Formula	Space group	Method	Result
CaPd2Au4	I4/mmm, tetragonal	HSE	volume of the conventional unit cell 261.7 Å³; number of formula units Z 2
Zr2CO	P4/mmm	LDA	unit cell volume (4 atoms) 47.62 Å³
copper(II) sulfide	P3m1, trigonal	GGA-PBEsol	unit-cell volume 269.6 Å³; number of atoms in the cell 16
Zr3Fe8Ir	R3m, rhombohedral	r²SCAN	conventional cell volume (hexagonal axes, 36 atoms) 514.1 Å³; volume per atom 14.28 Å³
stannite Cu2HgGeS4	-	PBE0	volume of the unit cell (16 atoms) 322.2 Å³
KRhSn	P4/nmm, tetragonal	r²SCAN	volume of the unit cell 166.1 Å³; number of formula units Z 2
NiPtAl2O8	Pmmm, orthorhombic	r²SCAN	unit cell volume (12 atoms) 113.3 Å³
LiSrHfBiO6	F-43m, cubic	GGA-PBEsol	unit cell volume (Z = 4) 551.7 Å³
Ni5Ag3	Cmmm, orthorhombic	LDA	volume of the unit cell 196.1 Å³; number of formula units Z 2
TaTiW2	Pmmm	EAM (force field)	volume of the conventional unit cell (4 atoms) 66.90 Å³
Na3Pm2TmSe6	C2/m, monoclinic	r²SCAN+rVV10	volume of the conventional unit cell (24 atoms) 618.5 Å³
GaAl2N3	I-4m2, tetragonal	GGA-PBEsol	cell volume V (Z = 2) 129.3 Å³
SrCa2	Cmcm, orthorhombic	r²SCAN	conventional cell volume 567.8 Å³; number of atoms in the cell 12
CsTl2LaSeS2	P21/m, monoclinic	r²SCAN+rVV10	cell volume (Z = 2) 487.8 Å³
barium platinate	P63/mmc, hexagonal	HSE	volume of the conventional unit cell 152.8 Å³; number of atoms in the cell 10
NaFe3O2N2	Pc, monoclinic	r²SCAN	volume of the unit cell (16 atoms) 193.8 Å³
BaPdLiGa	R3m	SevenNet-0 (machine-learned potential)	unit cell volume (hexagonal axes) 294.4 Å³; number of atoms in the cell 12
copper iron selenide	P-4m2, tetragonal	r²SCAN	cell volume (4 atoms) 84.28 Å³
MgV6O15	Cm, monoclinic	r²SCAN	volume of the unit cell (Z = 2) 513.9 Å³; volume per atom 11.68 Å³
LaRu3B2	P6/mmm, hexagonal	r²SCAN	cell volume V 81.42 Å³; number of atoms in the cell 6
tantalum dioxide	P21/c, monoclinic	r²SCAN+rVV10	conventional cell volume (Z = 4) 138.9 Å³
Ca2Ru3CuGe4	P-4m2	r²SCAN	unit cell volume 178.9 Å³; number of atoms in the cell 10
NiU2O6	P321	r²SCAN+U	cell volume V 358.0 Å³; number of atoms in the cell 27
Mg3ZnO4	Cmmm, orthorhombic	MACE-MPA-0 (machine-learned potential)	volume of the conventional unit cell 156.1 Å³; number of formula units Z 2